Crystal & Symmetry & Method & Unit cell volume [Å³] & Number of formula units Z \\
\hline
CoCu & P-6m2 & GGA-PBE & 22.95 & 1 \\
CaCo3B2 & P6/mmm & r²SCAN & 63.30 & 1 \\